First-principles data

Q: What does r²SCAN+rVV10 give for Cr₂AsTe₆ in P3̄1m?
A: The maximum sphere-projected spin moment is 3.08 μ_B.

Task: estimate the r²SCAN result for Tl₃LiTe₂S₆ in C2/m.
Answer: theoretical band-gap energy 0.46 eV

Task: estimate the r²SCAN result for Ag₂ScSi₂ in I4/mmm.
Answer: CIE 1976 lightness 77, a* coordinate in CIELAB color space -1, b* (CIELAB color) 5 and CIELAB chroma C* 5

Task: estimate the r²SCAN+U result for FeP₂O₇ in P1̄.
Answer: theoretical minimum direct band gap 0.80 eV

Q: What does r²SCAN give for GaCaTeO₅ in C2/c?
A: The number of 5p electrons per tellurium atom in filled states is 1.4, the occupied Te 5p band center relative to the Fermi level is -7.61 eV, the number of 2p electrons per oxygen atom in filled states is 5.0 and the occupied O 2p band center relative to the Fermi level is -4.76 eV.

Q: What does r²SCAN give for ScMg4Zn5 in P4/mmm?
A: The C11 is 76.5 GPa, the C12 is 54.4 GPa, the C13 is 53.5 GPa, the C33 is 75.9 GPa, the C44 is 57.7 GPa and the C66 is 57.4 GPa.

Q: What does r²SCAN give for CuNi₃Ca₂Si₄ in P4̄m2?
A: The theoretical band-gap energy is 0.00 eV.

Q: What does r²SCAN give for a (110)-oriented surface of cubic double perovskite MoYBa₂O₆ (thickness t = 8.8 Å)?
A: The surface formation energy is 1.34 J/m².

Q: What does mBJ give for ordered ZnSn₀.₅Si₀.₂₅Ge₀.₂₅N₂ in Pm?
A: The threshold energy for strong absorption (10 per micrometer) is 3.890 eV, the spectral reflectance at 589 nm is 16.92 %, the refractive index at 589 nm is 2.396, the k at 589 nm is 0.044, the refractive index at 193 nm is 2.498 and the k at 193 nm is 0.775.

Q: What does r²SCAN give for ZrMoMn in Imma?
A: The shear modulus μ is 65.3 GPa, the Young's modulus E is 171 GPa, the Poisson coefficient is 0.31, the density is 7.91 g/cc, the bulk modulus (K) is 148 GPa and the universal anisotropy index A^U is 0.26.

Q: What does r²SCAN+rVV10 give for TiNpCsS₄ in P1̄?
A: The theoretical minimum direct band gap is 1.38 eV and the bandgap calculated with spin–orbit coupling (SOC) is 1.17 eV.

Task: estimate the r²SCAN result for Mo₄HfTa in P3̄m1.
Answer: product of resistivity and electron mean free path along the c direction 7.856 10⁻¹⁶ Ω m²

Q: What does r²SCAN+rVV10 give for the (10-10) surface of NiWP2 in P63/mmc (8.6 Å film)?
A: The surface formation energy is 2.19 J/m².

Task: estimate the SOGGA11-X result for GaCdAsS in R3m.
Answer: theoretical band-gap energy 3.07 eV

Q: What does r²SCAN+rVV10 give for C4H8Cl2NpO3 in C2/c?
A: The max. phonon frequency is 3140 cm-1, the phonon band center is 1035 cm-1, the Debye characteristic temperature from the first moment of the phonon spectrum is 1986 K, the widest gap in the phonon density of states is 1545 cm-1, the vibrational zero-point energy is 192.6 meV/atom and the isochoric specific heat capacity (298 K) is 0.485 J g⁻¹ K⁻¹.

Task: estimate the r²SCAN result for Ca₃LiSb₂H in Pnma.
Answer: E_hull 4 meV/atom, cohesive energy 3.27 eV atom⁻¹, density 3.66 g/cc and formation enthalpy with spin-orbit coupling -1.086 eV atom⁻¹